r²SCAN+U run on LuMoO₃ (Pnma) finished: volume of the conventional unit cell = 240.6 Å³, number of formula units Z = 4
PBEsol run on BaAu5 (F-43m) finished: volume of the conventional unit cell (24 atoms) = 496.3 Å³
r²SCAN+U+rVV10 run on BiCoMn₂O₆ (C222₁) finished: volume of the conventional unit cell (80 atoms) = 913.6 Å³
r²SCAN+rVV10 run on Ac₂Pd₂Hg (Pmmn) finished: volume of the conventional unit cell = 268.8 Å³, number of formula units Z = 2
PET-MAD-S 1.6 (machine-learned potential) run on Mg₂LaZnP₃ (P6₃/mmc) finished: volume of the conventional unit cell (Z = 2) = 318.9 Å³
r²SCAN+rVV10 run on MnRh₂TeSe₃ (Imm2) finished: volume of the conventional unit cell (28 atoms) = 604.5 Å³
r2SCAN run on NaGaOSe (Pmc2₁) finished: volume of the conventional unit cell (8 atoms) = 159.9 Å³
r2SCAN run on V6MoGe (Pm-3) finished: volume of the conventional unit cell = 109.4 Å³, number of formula units Z = 1
PBEsol run on Sc₃O (R3̄c) finished: volume of the conventional unit cell (hexagonal axes) = 412.2 Å³, number of formula units Z = 6, volume per atom = 17.17 Å³
r2SCAN run on antiperovskite Sm₃TlC finished: volume of the conventional unit cell = 128.3 Å³, number of atoms in the cell = 5
PBEsol run on HfZr₃O₈ (P4̄m2) finished: volume of the conventional unit cell (12 atoms) = 132.2 Å³
PBEsol run on LiAg₃Cl₄ (I4̄2m) finished: volume of the conventional unit cell = 384.0 Å³, number of atoms in the cell = 16
PBEsol run on TiTaRuAl₅ (P4/mmm) finished: volume of the conventional unit cell = 121.0 Å³, number of atoms in the cell = 8
TM run on In₂AlP₂As (P3m1) finished: volume of the conventional unit cell = 146.5 Å³, number of atoms in the cell = 6
HSE06 run on B₅N₂P₂Sb (R3m) finished: volume of the conventional unit cell (hexagonal axes, Z = 3) = 313.0 Å³
rev-vdW-DF2 run on CdI2-type silicon disulfide finished: volume of the conventional unit cell (Z = 1) = 54.72 Å³, volume per atom = 18.24 Å³
PBEsol run on ThSi2-type yttrium disilicide (I4₁/amd) finished: volume of the conventional unit cell (12 atoms) = 224.5 Å³
LDA run on CoCN2 (P63/mmc) finished: volume of the conventional unit cell = 66.05 Å³, number of atoms in the cell = 8, volume per atom = 8.256 Å³
r2SCAN run on Y₂CoNiIn₄ (Amm2) finished: volume of the conventional unit cell = 328.8 Å³, number of atoms in the cell = 16
r²SCAN+SOC run on La₃YLu₂Se₃S₃ (Cm) finished: volume of the conventional unit cell = 576.5 Å³, number of atoms in the cell = 24, volume per atom = 24.02 Å³
r²SCAN+rVV10 run on ReTeSe (F4̄3m) finished: volume of the conventional unit cell (Z = 16) = 1070 Å³, volume per atom = 22.30 Å³
PBEsol run on Li12ReMoN8 (P-4m2) finished: volume of the conventional unit cell (22 atoms) = 213.7 Å³
r²SCAN+rVV10 run on HgPdCl₆ (P3̄1c) finished: volume of the conventional unit cell (Z = 2) = 399.8 Å³
PBEsol run on BaPb₃O₄ (I4mm) (remark: doubtful: it relaxed to a cell whose proportions differ from the given one's by over 8%) finished: volume of the conventional unit cell = 326.9 Å³, number of formula units Z = 2, volume per atom = 20.43 Å³